Calculated properties

crystal; symmetry; system; method; remark; result
Na2AgPO4; I-42m; -; PET-MAD-S 1.6 (machine-learned potential); -; "wavenumber of the lowest-lying optical phonon at the Brillouin zone centre (negative if imaginary) 64.68 cm^-1; directionally averaged lattice thermal conductivity κL at 300 K 1.706 W/mK; κL perpendicular to c at 300 K 1.786 W/mK; κph ∥ c at 300 K 1.547 W/mK; isotropic average of the lattice thermal conductivity tensor at 300 K in the absence of isotopic disorder 1.707 W/mK"
Li2CdGeS2Se2; C2; -; DFT-PBEsol; -; "wavenumber of the lowest-lying optical phonon at the Brillouin zone centre (negative if imaginary) 60.96 cm^-1; direction-averaged optical dielectric constant 5.885; zero-frequency electronic refractive index (directional average) 2.426"
WFeCoSi; F-43m; on the lattice of NbFeCoSi; hybrid DFT (HSE06); -; wavenumber of the lowest-lying optical phonon at the Brillouin zone centre (negative if imaginary) 172.3 cm^-1
Mn2P; P4/nmm; on the lattice of Mn2As; DFT-PBEsol; -; wavenumber of the lowest-lying optical phonon at the Brillouin zone centre (negative if imaginary) 36.48 cm^-1
Pd3CuAg2O6; P2/m; -; SevenNet-0 (machine-learned potential); -; wavenumber of the lowest-lying optical phonon at the Brillouin zone centre (negative if imaginary) 61.49 cm^-1
Sn2Ge5C; R3m; -; DFT-PBEsol; -; wavenumber of the lowest-lying optical phonon at the Brillouin zone centre (negative if imaginary) 22.56 cm^-1
Rb4HClBr2; P2/m; -; CHGNet 0.3.0+D3(BJ) (machine-learned potential); -; wavenumber of the lowest-lying optical phonon at the Brillouin zone centre (negative if imaginary) 35.49 cm^-1
Ni8PdAu3; P-6m2; -; EAM (force field); -; wavenumber of the lowest-lying optical phonon at the Brillouin zone centre (negative if imaginary) -66.36 cm^-1
anti-NiAs-type NbN; -; under biaxial strain of +1% in the (11-20) plane, other dimensions fixed; hybrid DFT (HSE06); -; wavenumber of the lowest-lying optical phonon at the Brillouin zone centre (negative if imaginary) 171.1 cm^-1
epsilon-Ti2N; P42/mnm; -2% biaxial strain in the (110) plane; DFT-PBEsol; -; wavenumber of the lowest-lying optical phonon at the Brillouin zone centre (negative if imaginary) 63.27 cm^-1
TiSn3S6Te2; P3m1; -1.5% uniaxial strain along [11-20]; rVV10; -; wavenumber of the lowest-lying optical phonon at the Brillouin zone centre (negative if imaginary) 15.73 cm^-1
Ti2Se3; R-3c; (0001) biaxial strain, ε = +1%; DFT (LDA); -; wavenumber of the lowest-lying optical phonon at the Brillouin zone centre (negative if imaginary) 90.84 cm^-1
V2PdSi2; Immm; -; DFT (r2SCAN); -; wavenumber of the lowest-lying optical phonon at the Brillouin zone centre (negative if imaginary) 113.6 cm^-1
Fe3SnAl2; P4/mmm; -; hybrid DFT (HSE06); doubtful; wavenumber of the lowest-lying optical phonon at the Brillouin zone centre (negative if imaginary) 41.01 cm^-1
HfTiMnCo; P4mm; -; HSE03; -; wavenumber of the lowest-lying optical phonon at the Brillouin zone centre (negative if imaginary) 121.7 cm^-1
AlB2; P6/mmm; -1.2% uniaxial strain parallel to [11-20]; DFT (r2SCAN); -; wavenumber of the lowest-lying optical phonon at the Brillouin zone centre (negative if imaginary) 301.5 cm^-1
Cu2HgSnS2Se2; C2; -; DFT-PBEsol; -; wavenumber of the lowest-lying optical phonon at the Brillouin zone centre (negative if imaginary) 40.27 cm^-1
NiAu3; P4/mmm; (001) biaxial strain, ε = -3%; DFT-PBEsol; -; wavenumber of the lowest-lying optical phonon at the Brillouin zone centre (negative if imaginary) 62.15 cm^-1
chalcopyrite AgAlTe2; -; at 4 GPa; DFT (r2SCAN); -; "wavenumber of the lowest-lying optical phonon at the Brillouin zone centre (negative if imaginary) 20.74 cm^-1; directionally averaged lattice thermal conductivity κL at 300 K 1.233 W/mK; κL perpendicular to c at 300 K 1.276 W/mK; κph ∥ c at 300 K 1.147 W/mK; isotropic average of the lattice thermal conductivity tensor at 300 K in the absence of isotopic disorder 1.239 W/mK"
SbRh3; Pm-3m; (001) biaxial strain, ε = -2.4%; PBEsol+SOC; -; wavenumber of the lowest-lying optical phonon at the Brillouin zone centre (negative if imaginary) 116.9 cm^-1
SnGe4Si; Imm2; at 4.5 GPa; GFN1-xTB (tight binding); -; wavenumber of the lowest-lying optical phonon at the Brillouin zone centre (negative if imaginary) 13.73 cm^-1
IrNi4Ag3; P3m1; -; PET-OMat-S (machine-learned potential); -; wavenumber of the lowest-lying optical phonon at the Brillouin zone centre (negative if imaginary) 30.16 cm^-1
Ba2SeF2; I4/mmm; -; PET-MAD-S 1.6+D3(BJ) (machine-learned potential); -; "wavenumber of the lowest-lying optical phonon at the Brillouin zone centre (negative if imaginary) 76.24 cm^-1; directionally averaged lattice thermal conductivity κL at 300 K 4.255 W/mK; κL perpendicular to c at 300 K 5.247 W/mK; κph ∥ c at 300 K 2.271 W/mK; isotropic average of the lattice thermal conductivity tensor at 300 K in the absence of isotopic disorder 4.305 W/mK"
MgAuPd2; P4/mmm; -; PET-OMat-S (machine-learned potential); -; wavenumber of the lowest-lying optical phonon at the Brillouin zone centre (negative if imaginary) 101.5 cm^-1
Li2CdGeSe2Te2; Fmm2; -; DFT-PBEsol; -; wavenumber of the lowest-lying optical phonon at the Brillouin zone centre (negative if imaginary) 37.58 cm^-1
Sn5Si2C; P3m1; -; hybrid DFT (HSE06); -; wavenumber of the lowest-lying optical phonon at the Brillouin zone centre (negative if imaginary) 35.01 cm^-1
Mn3FeNi2; P4/mmm; +3% biaxial strain in the (110) plane, other dimensions held; SevenNet-l3i5 (machine-learned potential); doubtful: it relaxed to a cell whose proportions differ from the given one's by over 8%; wavenumber of the lowest-lying optical phonon at the Brillouin zone centre (negative if imaginary) 91.36 cm^-1
D022 VAl3; -; (110) biaxial strain, ε = +1%; DFT (r2SCAN); -; wavenumber of the lowest-lying optical phonon at the Brillouin zone centre (negative if imaginary) 221.7 cm^-1
tau-MnAl; P4/mmm; (110) biaxial strain, ε = -0.8%; DFT (r2SCAN); -; wavenumber of the lowest-lying optical phonon at the Brillouin zone centre (negative if imaginary) 278.2 cm^-1
ZrAlZn; I4mm; -; DFT (r2SCAN); -; wavenumber of the lowest-lying optical phonon at the Brillouin zone centre (negative if imaginary) 147.7 cm^-1
ZnCrF6; R-3; -; hybrid DFT (HSE06); -; wavenumber of the lowest-lying optical phonon at the Brillouin zone centre (negative if imaginary) 90.68 cm^-1
WMoRuNi; Pmmm; -; PET-OMat-S (machine-learned potential); -; wavenumber of the lowest-lying optical phonon at the Brillouin zone centre (negative if imaginary) 118.5 cm^-1